First-principles data

CaSnSiO5 (space group C2/c, No. 15)
functional: r2SCAN
ion-clamped dielectric constant (r²SCAN): 3.21